Simulation summary

Compound & Symmetry & Case & Theory & Remark & Result \\
\hline
F2O3WZn & No. 63 & Al incorporated on the Zn sublattice (Al_Zn) & r²SCAN with HSE06 band edges & further charges may be stable & unpaired electrons (charge +1) 0.00; unpaired electrons (charge 0) 1 \\
ordered Sr0.5Ca0.5Zn & No. 38 & - & r2SCAN meta-GGA & - & bulk modulus 30 GPa \\
Tb-Mg-Co compound Tb4Mg3Co2 & No. 10 & - & r2SCAN meta-GGA & - & elastic constant (C11) 66.4 GPa; elastic constant (C12) 36.7 GPa; elastic constant (C13) 35.2 GPa; elastic constant (C22) 74.1 GPa; elastic constant (C23) 37.4 GPa; elastic constant (C33) 62.7 GPa \\
Zr3Ta8C7 (zirconium tantalum carbide) & No. 164 & - & DFT (PBEsol) & - & bulk modulus 257 GPa \\